First-principles data

Within r²SCAN, RuNi intermetallic [No. 164] is found to have an e-ph resistivity at room temperature (I ∥ ab) of 13.62 μΩ-cm, an e-ph resistivity at room temperature (I ∥ c) of 12.32 μΩ-cm, an EPC constant λ of 0.415 and an electron mean free path at room temperature of 4.771 nm. Within r²SCAN, LaNi2Ga intermetallic [No. 166] (using the LaNi2Si cell parameters) is found to have an e-ph resistivity at room temperature (I ∥ ab) of 23.11 μΩ-cm, an e-ph resistivity at room temperature (I ∥ c) of 54.63 μΩ-cm, an EPC constant λ of 0.738 and an electron mean free path at room temperature of 3.840 nm. Ca2LaY intermetallic [No. 99] was studied in r²SCAN (remark: doubtful), where its e-ph resistivity at room temperature (I ∥ ab) equals 190.5 μΩ-cm, its e-ph resistivity at room temperature (I ∥ c) equals 156.4 μΩ-cm, its EPC constant λ equals 1.174 and its electron mean free path at room temperature equals 2.135 nm. TiHfCAs [No. 186] (using the TiNbCAs cell parameters) was studied in PBEsol, where its e-ph resistivity at room temperature (I ∥ ab) equals 41.93 μΩ-cm, its e-ph resistivity at room temperature (I ∥ c) equals 33.52 μΩ-cm, its EPC constant λ equals 0.753 and its electron mean free path at room temperature equals 3.357 nm. RuRh3 intermetallic [No. 123] was studied in r²SCAN, where its e-ph resistivity at room temperature (I ∥ ab) equals 7.403 μΩ-cm, its e-ph resistivity at room temperature (I ∥ c) equals 8.311 μΩ-cm, its EPC constant λ equals 0.521 and its electron mean free path at room temperature equals 5.663 nm. Au2AgZn [P4/mmm] was studied in r²SCAN, where its e-ph resistivity at room temperature (I ∥ ab) equals 5.029 μΩ-cm, its e-ph resistivity at room temperature (I ∥ c) equals 6.257 μΩ-cm, its EPC constant λ equals 0.339 and its electron mean free path at room temperature equals 17.81 nm. Within r²SCAN, yttrium cadmium aluminum germanide (Y3CdAl3Ge2) [No. 189] is found to have an e-ph resistivity at room temperature (I ∥ ab) of 59.91 μΩ-cm, an e-ph resistivity at room temperature (I ∥ c) of 86.02 μΩ-cm, an EPC constant λ of 0.402 and an electron mean free path at room temperature of 5.078 nm. Ni3Sb [P63/mmc] was studied in r²SCAN, where its e-ph resistivity at room temperature (I ∥ ab) equals 25.52 μΩ-cm, its e-ph resistivity at room temperature (I ∥ c) equals 10.64 μΩ-cm, its EPC constant λ equals 0.254 and its electron mean free path at room temperature equals 6.275 nm. LaScIn4 intermetallic [No. 191] was studied in r²SCAN, where its e-ph resistivity at room temperature (I ∥ ab) equals 55.78 μΩ-cm, its e-ph resistivity at room temperature (I ∥ c) equals 84.46 μΩ-cm, its EPC constant λ equals 0.544 and its electron mean free path at room temperature equals 4.866 nm.